* trigonal S10 Sn4 Ti1 [P-3m1]: MACE-MPA-0+D3(BJ) (machine-learned potential) cell volume V (15 atoms) 322.0 Å³
* tetragonal Mo3 Ta2 W4 [I4mm]: DFT-r2SCAN unit cell volume 291.1 Å³, number of atoms in the cell 18
* tetragonal Ag1 Hf1 Sc2 [P4/mmm]: DFT-HSE06 cell volume V 87.77 Å³, number of atoms in the cell 4
* tetragonal Co1 F6 Li1 Mg1 [P42nm]: r2SCAN+U conventional cell volume (Z = 2) 190.4 Å³
* cubic Cs4 F3 H1 [Pm-3m]: r2SCAN+rVV10 conventional cell volume 215.8 Å³, number of atoms in the cell 8
* Ca3MgSe4 [P4/mmm]: r2SCAN+rVV10 cell volume V 196.2 Å³, number of atoms in the cell 8
* orthorhombic Mo1 O12 P2 Zr2 [Pbcn]: DFT-r2SCAN unit cell volume 1074 Å³, number of formula units Z 4, volume per atom 15.79 Å³
* NbMoPd [P4/nmm]: DFT-PBEsol conventional cell volume 95.06 Å³, number of formula units Z 2, volume per atom 15.84 Å³
* tetragonal In2 N1 [I-42d]: DFT-r2SCAN volume of the unit cell (12 atoms) 228.5 Å³
* monoclinic As1 Ca1 Cs4 Na3 Te3 [C2/m]: HSE06+D3 conventional cell volume 1753 Å³, number of atoms in the cell 48
* monoclinic Ca3 Hf1 O5 [C2/m]: DFT-r2SCAN unit cell volume 519.5 Å³, number of atoms in the cell 36
* Nb6Pt3CuNi2 [C2/m]: PET-OMAD-S (machine-learned potential) cell volume V 359.9 Å³, number of formula units Z 2, volume per atom 15.00 Å³